Computed values

Q: What does DFT-r2SCAN give for tetragonal Ca₅ZnGa₄ [P4/mmm, tetragonal]?
A: The plasma frequency is 5.74 eV, the rms Fermi velocity is 8.09 ×10⁵ m/s, the resistivity times mean free path is 12.6 ×10⁻¹⁶ Ω m², the lowest plasma frequency is 5.12 eV, the highest plasma frequency is 6.03 eV and the resistivity times mean free path along best axis is 11.6 ×10⁻¹⁶ Ω m².

Q: What does DFT-r2SCAN give for LaYCo2 [Amm2]?
A: The plasma frequency is 1.20 eV, the rms Fermi velocity is 2.24 ×10⁵ m/s, the resistivity times mean free path is 81.5 ×10⁻¹⁶ Ω m², the lowest plasma frequency is 1.03 eV, the highest plasma frequency is 1.42 eV and the resistivity times mean free path along best axis is 63.2 ×10⁻¹⁶ Ω m².

Task: estimate the DFT-r2SCAN result for tetragonal Zr₃AuIn₂ [P4/mmm, tetragonal].
Answer: plasma frequency 4.35 eV, rms Fermi velocity 4.86 ×10⁵ m/s, resistivity times mean free path 13.4 ×10⁻¹⁶ Ω m², lowest plasma frequency 3.70 eV, highest plasma frequency 4.64 eV and resistivity times mean free path along best axis 11.6 ×10⁻¹⁶ Ω m²

Task: estimate the DFT-r2SCAN result for Ca2Pt3Al [R-3m].
Answer: plasma frequency 4.04 eV, rms Fermi velocity 5.52 ×10⁵ m/s, resistivity times mean free path 17.7 ×10⁻¹⁶ Ω m², lowest plasma frequency 4.00 eV, highest plasma frequency 4.10 eV and resistivity times mean free path along best axis 16.6 ×10⁻¹⁶ Ω m²

Q: What does DFT-r2SCAN give for orthorhombic EuIrSn₂ [Cmcm, orthorhombic]?
A: The plasma frequency is 2.89 eV, the rms Fermi velocity is 3.85 ×10⁵ m/s, the resistivity times mean free path is 24.3 ×10⁻¹⁶ Ω m², the lowest plasma frequency is 2.01 eV, the highest plasma frequency is 3.80 eV and the resistivity times mean free path along best axis is 14.3 ×10⁻¹⁶ Ω m².

Task: estimate the DFT-r2SCAN result for tetragonal Y₂IrSi₂ [P4/mbm, tetragonal].
Answer: plasma frequency 3.22 eV, rms Fermi velocity 3.93 ×10⁵ m/s, resistivity times mean free path 19.4 ×10⁻¹⁶ Ω m², lowest plasma frequency 3.15 eV, highest plasma frequency 3.25 eV and resistivity times mean free path along best axis 19.4 ×10⁻¹⁶ Ω m²

Task: estimate the DFT-r2SCAN result for tetragonal Ag₂MnInS₄ [I-4, tetragonal].
Answer: plasma frequency 2.10 eV, rms Fermi velocity 2.81 ×10⁵ m/s, resistivity times mean free path 36.6 ×10⁻¹⁶ Ω m² and spin polarisation of current 100 %

Q: What does DFT-r2SCAN give for cubic BaCuGe [P2₁3, cubic]?
A: The plasma frequency is 1.84 eV, the rms Fermi velocity is 2.82 ×10⁵ m/s and the resistivity times mean free path is 44.3 ×10⁻¹⁶ Ω m².

Task: estimate the DFT-r2SCAN result for orthorhombic ScTi₂Pt₂In₃ [Amm2, orthorhombic].
Answer: plasma frequency 3.28 eV, rms Fermi velocity 4.16 ×10⁵ m/s, resistivity times mean free path 21.2 ×10⁻¹⁶ Ω m², lowest plasma frequency 2.03 eV, highest plasma frequency 4.88 eV and resistivity times mean free path along best axis 11.0 ×10⁻¹⁶ Ω m²

Q: What does r2SCAN+rVV10 give for tetragonal Ca₂La₂Sb₂N [I4/mmm, tetragonal]?
A: The plasma frequency is 2.68 eV, the rms Fermi velocity is 3.94 ×10⁵ m/s, the resistivity times mean free path is 28.8 ×10⁻¹⁶ Ω m², the lowest plasma frequency is 1.66 eV, the highest plasma frequency is 3.07 eV and the resistivity times mean free path along best axis is 22.9 ×10⁻¹⁶ Ω m².

Q: What does DFT-r2SCAN give for Sr2Ag5Ga4 [Fmmm]?
A: The plasma frequency is 4.06 eV, the rms Fermi velocity is 6.03 ×10⁵ m/s, the resistivity times mean free path is 19.3 ×10⁻¹⁶ Ω m², the lowest plasma frequency is 3.71 eV, the highest plasma frequency is 4.60 eV and the resistivity times mean free path along best axis is 15.3 ×10⁻¹⁶ Ω m².

Task: estimate the DFT-r2SCAN result for CoBiSb [Pmn21].
Answer: plasma frequency 3.25 eV, rms Fermi velocity 5.13 ×10⁵ m/s, resistivity times mean free path 24.4 ×10⁻¹⁶ Ω m², lowest plasma frequency 2.41 eV, highest plasma frequency 4.28 eV and resistivity times mean free path along best axis 13.6 ×10⁻¹⁶ Ω m²